Calculations on MnBaAs (P4/nmm) with GGA-PBEsol yield a unit cell volume (6 atoms) of 155.4 Å³.

Calculations on Sn₃Ge₈C (P3m1) with r²SCAN yield a unit cell volume of 287.8 Å³ and a number of atoms in the cell of 12.

With HSE, we obtain for ZnCuTeI (I2₁2₁2₁) a unit cell volume (16 atoms) of 465.6 Å³.

Calculations on Co₇Ti₄Si₄ (P4̄3m) with r²SCAN yield a unit-cell volume of 181.1 Å³, a number of formula units Z of 1 and a volume per atom of 12.07 Å³.

With r²SCAN, we obtain for Cs2HfF4I2 (I4/mmm) a volume of the unit cell (18 atoms) of 605.9 Å³ and a volume per atom of 33.66 Å³.

Calculations on InAlSe3 (R-3c) with GGA-PBE yield a cell volume V (hexagonal axes) of 707.4 Å³ and a number of atoms in the cell of 30.

With SevenNet-l3i5 (machine-learned potential), we obtain for Ga₂Ti₅ZrC₂ (Amm2) a cell volume of 296.8 Å³ and a number of formula units Z of 2.

With PBE0, we obtain for lithium cesium sulfate (CsLiSO₄) (Pnma) a unit cell volume (Z = 4) of 463.7 Å³.

Calculations on Cr5Ge3 (I4/mcm) with GGA-PBE yield a unit cell volume of 417.6 Å³ and a number of atoms in the cell of 32.

With r²SCAN+rVV10, we obtain for C2N2SeS2 (Pnma) a unit cell volume of 530.6 Å³ and a number of atoms in the cell of 28.

Calculations on AlGa₆As₆Sb (Cm) with PET-OMat-S (machine-learned potential) yield a cell volume of 690.6 Å³ and a number of formula units Z of 2.

With r²SCAN+SOC, we obtain for CdGeBi₂ (I4̄2d) a conventional cell volume of 564.9 Å³, a number of atoms in the cell of 16 and a volume per atom of 35.30 Å³.

With DFT-LDA, we obtain for MgSnO₂ (P4mm) a volume of the unit cell (12 atoms) of 199.9 Å³.

Calculations on B20 ruthenium monosilicide with r²SCAN yield a volume of the conventional unit cell of 104.2 Å³ and a number of formula units Z of 4.

With DFT-LDA, we obtain for BiSbO₃ (Pna2₁) a conventional cell volume (20 atoms) of 331.5 Å³.

With r²SCAN+rVV10, we obtain for vanadium(III) oxybromide (VOBr) (Pmmn) a unit cell volume (6 atoms) of 107.3 Å³.

With r²SCAN+rVV10, we obtain for FrCdSbTe3 (P21/m) a unit-cell volume of 472.4 Å³ and a number of formula units Z of 2.

With r²SCAN, we obtain for copper germanium telluride (Cu₂GeTe₃) (Imm2) a cell volume V of 321.7 Å³ and a number of atoms in the cell of 12.

With r²SCAN, we obtain for MoSiGe (P3212) a unit cell volume of 127.3 Å³, a number of formula units Z of 3 and a volume per atom of 14.15 Å³.

Calculations on Al₂ZnW (I4̄m2) with HISS yield a cell volume V (8 atoms) of 115.4 Å³.

With r²SCAN+rVV10, we obtain for BiSn₂Sr₂ (P4/mbm) a unit-cell volume (Z = 2) of 330.6 Å³.

With r²SCAN+rVV10, we obtain for RbNaPbO3 (P21/m) a cell volume V of 196.8 Å³, a number of atoms in the cell of 12 and a volume per atom of 16.40 Å³.

With r²SCAN, we obtain for GaNi₁₁Ge₄Si₂O₂₄ (P3̄m1) a unit cell volume of 410.3 Å³ and a number of atoms in the cell of 42.

With r²SCAN, we obtain for SnTlSbO₆ (P4₂nm) a conventional cell volume (18 atoms) of 227.9 Å³ and a volume per atom of 12.66 Å³.

Calculations on Pd₄GeSi₃ (R3) with GGA-PBE yield a unit cell volume (hexagonal axes) of 359.4 Å³, a number of formula units Z of 3 and a volume per atom of 14.97 Å³.

Calculations on Ni₄SiP (P6̄) with r²SCAN yield a unit cell volume of 196.7 Å³ and a number of atoms in the cell of 18.

With GGA-PBEsol, we obtain for BeMg₅SSe₅ (R3) a cell volume (hexagonal axes, 36 atoms) of 856.0 Å³.

With GGA-PBE, we obtain for β′-RuNb a volume of the unit cell of 31.95 Å³ and a number of formula units Z of 1.

With PET-MAD-S 1.6+D3(BJ) (machine-learned potential), we obtain for Sr3Au2Zn2As4 (C2/m) a volume of the unit cell of 515.7 Å³, a number of formula units Z of 2 and a volume per atom of 23.44 Å³.

With MACE-MPA-0 (machine-learned potential), we obtain for GaHg₂AgTe₄ (I4̄2m) a unit-cell volume of 553.2 Å³ and a number of formula units Z of 2.

With GGA-PBEsol, we obtain for TiFe₃Bi₃PbO₁₂ (R3) (remark: doubtful) a volume of the conventional unit cell (hexagonal axes) of 712.5 Å³, a number of formula units Z of 3 and a volume per atom of 11.87 Å³.

With HSE, we obtain for tetrapalladium sulfide (Pd₄S) (P4̄2₁c) a conventional cell volume of 148.2 Å³ and a number of atoms in the cell of 10.